Computed values

Within r2SCAN, LaMg2Pt2 (space group I4/mmm) is found to have a bulk modulus of 92 GPa. NaS5Sc4 (space group R-3m) was studied in r2SCAN, where its bulk modulus equals 79 GPa. Sr2ScPt4Ge3 (space group P-4m2) was studied in r2SCAN, where its bulk modulus equals 107 GPa. Fe4GaMn (space group P-1) was studied in r2SCAN, where its bulk modulus equals 135 GPa.